First-principles data

## Th₁₂Rb₂₄Se₃₇ (space group P1, no. 1)
hybrid DFT (HSE06) results
calculated minimum direct band gap: 2.99 eV
calculated energy gap including spin-orbit interaction: 2.92 eV

## Sb₂OS₂ (space group P4/nmm, no. 129)
hybrid DFT (HSE06) results
calculated minimum direct band gap: 0.47 eV
calculated energy gap including spin-orbit interaction: 0.29 eV
calculated lowest direct energy gap with spin–orbit effects: 0.29 eV

## MgBaO₂ (space group P3₁21, no. 152)
GW (G0W0@r2SCAN) results
calculated minimum direct band gap: 5.56 eV
QP weight at the VBM: 0.76
QP weight at the CBM: 0.84
calculated energy gap including spin-orbit interaction: 5.45 eV
calculated lowest direct energy gap with spin–orbit effects: 5.55 eV

## Hg₄Ag₅P₈Cl₅ (space group C2/m, no. 12)
hybrid DFT (HSE06) results
calculated minimum direct band gap: 2.25 eV
calculated energy gap including spin-orbit interaction: 1.96 eV
calculated lowest direct energy gap with spin–orbit effects: 2.23 eV

## MnLiFrS₂ (space group I4̄m2, no. 119)
hybrid DFT (HSE06) results
calculated minimum direct band gap: 3.76 eV
calculated energy gap including spin-orbit interaction: 3.46 eV

## RuCa₃LiO₆ (space group R3̄c, no. 167)
DFT (r2SCAN) results
calculated minimum direct band gap: 1.55 eV

## TlInCl3 (space group P-3)
r2SCAN+rVV10 results
calculated minimum direct band gap: 3.42 eV
calculated energy gap including spin-orbit interaction: 3.28 eV

## ScBaKPoO₆ (space group P4/nmm, no. 129)
hybrid DFT (HSE06) results
calculated minimum direct band gap: 2.66 eV

## TlUO3F (space group P21/m)
hybrid DFT (HSE06) results
calculated minimum direct band gap: 3.64 eV
calculated energy gap including spin-orbit interaction: 3.25 eV
calculated lowest direct energy gap with spin–orbit effects: 3.25 eV

## alpha-BaHfP₂O₈
GW (G0W0@r2SCAN) results
calculated minimum direct band gap: 8.31 eV
QP weight at the VBM: 0.80
QP weight at the CBM: 0.84
calculated energy gap including spin-orbit interaction: 8.20 eV
calculated lowest direct energy gap with spin–orbit effects: 8.29 eV

## Co₃CaSi₄O₁₂ (space group P1, no. 1)
hybrid DFT (HSE06) results
calculated minimum direct band gap: 4.03 eV

## FeY₂LiO₆ (space group P2₁/c, no. 14)
hybrid DFT (HSE06) results
calculated minimum direct band gap: 2.92 eV